Computed values

Hf4AlC2O (P-6m2) by DFT (r2SCAN) → colour CIELAB (L*) 77, colour CIELAB (a*) 2, colour CIELAB (b*) 8, colour CIELAB (C*) 9
SrMg2In2 intermetallic (P4/nmm) by DFT (r2SCAN) → colour CIELAB (L*) 78, colour CIELAB (a*) 4, colour CIELAB (b*) -5, colour CIELAB (C*) 6